Calculated properties

At the HSE06 level, an As-for-Te substitution (next to 2 Re and 1 Sn) in Re3SnS4Te4 (space group R3m, rhombohedral) (1 in 16) shows an electronic DOS in a window of about ±0.4 eV centered on the Fermi energy of 0.311 states/eV per atom.
According to PBEsol, MgFe2O3 (space group C2/m, monoclinic) has an electronic DOS in a window of about ±0.4 eV centered on the Fermi energy of 0.401 states/eV per atom, a spin polarization near E_F of -85.76 % and a largest atomic spin magnetic moment of 3.593 μ_B.
According to PBEsol, PbSi5CGe5 (space group P3m1, trigonal) has an electronic DOS in a window of about ±0.4 eV centered on the Fermi energy of 0.205 states/eV per atom.
At the r²SCAN+SOC level, Si substituting for Al (next to 4 Al, 2 Mo and 6 Ti) in Ti4MoAl3 (space group Cm) (1 in 15) shows an electronic DOS in a window of about ±0.4 eV centered on the Fermi energy of 0.770 states/eV per atom.
According to r2SCAN, Fe6CoMn2Ni3 (space group P4mm, tetragonal) (on the lattice of Fe6CoPt2Ni3) has an electronic DOS in a window of about ±0.4 eV centered on the Fermi energy of 0.721 states/eV per atom, a spin polarization near E_F of -48.17 % and a largest atomic spin magnetic moment of 3.416 μ_B.
According to r2SCAN, CuIr3In8 (space group Pm-3m, cubic) has an electronic DOS in a window of about ±0.4 eV centered on the Fermi energy of 0.443 states/eV per atom and an IrIn2–CuIn2 mixing energy (Fm-3m endmembers as reference) of -2.086 meV per atom.
According to r2SCAN, a Sc-for-Ca substitution in CaAg2In2 (space group Fmmm, orthorhombic) (1 in 6) has an electronic DOS in a window of about ±0.4 eV centered on the Fermi energy of 0.408 states/eV per atom.
At the PBEsol level, a Cu-for-Au substitution (site 2 of 2) in ScRhAu2 (space group I-4m2, tetragonal) (1 in 16) shows an electronic DOS in a window of about ±0.4 eV centered on the Fermi energy of 0.481 states/eV per atom.
According to PBEsol, HfRuNiZn (space group Pmmm, orthorhombic) has an electronic DOS in a window of about ±0.4 eV centered on the Fermi energy of 0.262 states/eV per atom.
According to PBEsol, Pb3Au2Zn2P4 (space group P-3m1, trigonal) (+1.2% shear strain between [11-20] and [0001]) has an electronic DOS in a window of about ±0.4 eV centered on the Fermi energy of 0.197 states/eV per atom, an E_strain of 0.278 meV per atom and a τ of 0.343 GPa.
According to SOGGA, a neutral Se vacancy (site 1 of 2) in Y6GeP2Se3 (space group P-1) (36-atom cell) has an electronic DOS in a window of about ±0.4 eV centered on the Fermi energy of 0.327 states/eV per atom.
At the SG4 level, a neutral vacant Zn site in BaAg10Zn2 (space group P-1, triclinic) (26-atom cell) shows an electronic DOS in a window of about ±0.4 eV centered on the Fermi energy of 0.334 states/eV per atom.
At the optB86b-vdW level, a neutral vacant Sb site in Ni9Si2Sb (space group P4/mmm, tetragonal) (48-atom cell) shows an electronic DOS in a window of about ±0.4 eV centered on the Fermi energy of 0.803 states/eV per atom.
According to r2SCAN, La4Pd3Rh (space group P-1, triclinic) (+2% biaxial strain in the (001) plane, other dimensions held) has an electronic DOS in a window of about ±0.4 eV centered on the Fermi energy of 0.698 states/eV per atom, an E_strain of 9.418 meV per atom and a mean in-plane stress (negative in compression) of 2.844 GPa.
At the r2SCAN level, PdNi5 (space group C2/m, monoclinic) (spins ferromagnetic) shows an electronic DOS in a window of about ±0.4 eV centered on the Fermi energy of 1.157 states/eV per atom, a spin polarization near E_F of -75.64 % and a largest atomic spin magnetic moment of 0.790 μ_B.
At the r2SCAN level, Nb3CrAl2C2 (space group P3m1, trigonal) shows an electronic DOS in a window of about ±0.4 eV centered on the Fermi energy of 0.443 states/eV per atom.
According to PBEsol, VPdAu (space group Pmmn, orthorhombic) (2 + 2 superlattice) has an electronic DOS in a window of about ±0.4 eV centered on the Fermi energy of 0.838 states/eV per atom.
According to r2SCAN, Co21Ga2B6 (space group Fm-3m) (at 2 GPa) has an electronic DOS in a window of about ±0.4 eV centered on the Fermi energy of 0.929 states/eV per atom, a spin polarization near E_F of -60.00 % and a largest atomic spin magnetic moment of 2.033 μ_B.
According to OFR2, Sc5Co2As (space group Fmmm) has an electronic DOS in a window of about ±0.4 eV centered on the Fermi energy of 1.003 states/eV per atom.
According to PBEsol, Ga8N3As4Sb (space group P3m1) has an electronic DOS in a window of about ±0.4 eV centered on the Fermi energy of 0.139 states/eV per atom.
According to r2SCAN, A15 V3Ni has an electronic DOS in a window of about ±0.4 eV centered on the Fermi energy of 1.267 states/eV per atom.
At the r2SCAN level, Ni5PtAl2 (space group I4/mmm, tetragonal) shows an electronic DOS in a window of about ±0.4 eV centered on the Fermi energy of 0.579 states/eV per atom, a spin polarization near E_F of -51.60 %, a G_Hill of 102.9 GPa, an E_VRH of 264.9 GPa, a largest atomic spin magnetic moment of 0.444 μ_B and a Ni3Al–Pt3Al mixing energy (Pm-3m endmembers as reference) of -16.82 meV per atom.
According to r2SCAN, In2PSb (space group C2/m, monoclinic) has an electronic DOS in a window of about ±0.4 eV centered on the Fermi energy of 0.428 states/eV per atom.
At the WC level, Ba2Zn (space group C2/m, monoclinic) shows an electronic DOS in a window of about ±0.4 eV centered on the Fermi energy of 0.875 states/eV per atom.